First-principles data

With r2SCAN, we obtain for CsRb3S2 (P-4m2) a unit cell volume of 244.8 Å³ and a number of formula units Z of 1.

Calculations on ThBr2Cl2 (C2/m) with r2SCAN+D4 yield a cell volume of 680.4 Å³, a number of atoms in the cell of 20 and a volume per atom of 34.02 Å³.

With CHGNet 0.3.0 (machine-learned potential), we obtain for ordered AgSnSi0.5Ge0.5Se4 (C2) (remark: doubtful: it relaxed to a cell whose proportions differ from the given one's by over 8%) a unit cell volume of 796.1 Å³, a number of atoms in the cell of 28 and a volume per atom of 28.43 Å³.

With HSE06, we obtain for InSbS3Se (P1) a unit cell volume of 184.5 Å³ and a number of formula units Z of 1.

With MACE-MPA-0 (a learned potential that was trained on PBE), at its own relaxed structure and not DFT's, we obtain for GdSi (Pnma) a unit cell volume (Z = 4) of 179.3 Å³ and a volume per atom of 22.41 Å³.

Calculations on ordered SnS1.2Se0.8 (C2/m) with HSE06+D3 yield a conventional cell volume of 742.6 Å³ and a number of atoms in the cell of 30.

With r2SCAN+rVV10, we obtain for SiSeS (P21/c) a volume of the unit cell (Z = 4) of 300.1 Å³ and a volume per atom of 25.01 Å³.

With r2SCAN+SOC, we obtain for LaGaAl3 (I4mm) a unit cell volume (10 atoms) of 206.8 Å³.

Calculations on PbGe5Se8 (C2/m) with rVV10 yield a volume of the conventional unit cell of 688.7 Å³ and a number of formula units Z of 2.

Calculations on Ga5AsSe4 (Immm) with PBEsol yield a volume of the conventional unit cell of 392.3 Å³ and a number of atoms in the cell of 20.

With r2SCAN+rVV10, we obtain for Ra2AuAs (Fm-3m) a conventional cell volume of 535.5 Å³ and a number of formula units Z of 4.

With PBEsol, we obtain for ordered Zr2AlSb0.5P0.5 (Pm) a unit-cell volume (8 atoms) of 152.9 Å³.

Calculations on SnGe5Se3Te3 (Cm) with PBEsol yield a unit cell volume of 592.2 Å³, a number of formula units Z of 2 and a volume per atom of 24.68 Å³.

Calculations on AgAl2O3I (Cm) with HSE12 yield a unit cell volume of 225.8 Å³ and a number of atoms in the cell of 14.

Calculations on Ba2SrNBi (P4/mmm) with optPBE-vdW yield a unit cell volume (5 atoms) of 163.4 Å³.

Calculations on alpha-Sb2O3 with BLYP yield a unit cell volume (80 atoms) of 1816 Å³.

Calculations on Mg2Pd3Sb (P-3m1) with vdW-DF yield a unit cell volume of 108.1 Å³ and a number of formula units Z of 1.

With HSE06, we obtain for Mg2Pb3S3Se2 (R-3m) a unit-cell volume (hexagonal axes) of 718.3 Å³ and a number of formula units Z of 3.

With r2SCAN+U, we obtain for CsCoF4 (Cmcm) a unit cell volume of 482.9 Å³ and a number of formula units Z of 4.

Calculations on WSbI (P-6m2) with rev-vdW-DF2 yield a conventional cell volume of 145.2 Å³ and a number of formula units Z of 2.

With PBE, we obtain for Ga3As2Sb (Cm) a unit cell volume of 619.5 Å³ and a number of formula units Z of 4.

Calculations on LiCo2BS4 (Pmn21) with r2SCAN yield a cell volume V of 266.1 Å³, a number of atoms in the cell of 16 and a volume per atom of 16.63 Å³.

With WC, we obtain for SrBiSeS (R3m) a volume of the conventional unit cell (hexagonal axes) of 334.7 Å³ and a number of atoms in the cell of 12.

With r2SCAN, we obtain for Cs2AgCuF6 (Fm-3m) a volume of the unit cell of 652.8 Å³, a number of formula units Z of 4 and a volume per atom of 16.32 Å³.

With r2SCAN, we obtain for MgIn2Po4 (I-42m) a unit cell volume of 541.8 Å³ and a number of atoms in the cell of 14.

Calculations on FeSc3O6 (Cm) with r2SCAN yield a unit cell volume of 245.6 Å³ and a number of atoms in the cell of 20.

Calculations on V2SiO4 (Pmma) with r2SCAN+U yield a volume of the conventional unit cell (Z = 6) of 425.9 Å³.

Calculations on NbSnS4 (P2/m) with PBE+D3(BJ) yield a cell volume V of 126.7 Å³ and a number of atoms in the cell of 6.

Calculations on Cm(CO3)2 (Cc) with r2SCAN yield a unit cell volume (36 atoms) of 422.6 Å³.

With r2SCAN, we obtain for K2MgPd2 (P21/m) a volume of the conventional unit cell of 1890 Å³ and a number of atoms in the cell of 50.

Calculations on LaHfTaO6 (P21/m) with r2SCAN+rVV10 yield a unit-cell volume (18 atoms) of 253.8 Å³ and a volume per atom of 14.10 Å³.

Calculations on In2Ga2N3Sb (P1) with LDA yield a volume of the conventional unit cell of 137.5 Å³, a number of atoms in the cell of 8 and a volume per atom of 17.19 Å³.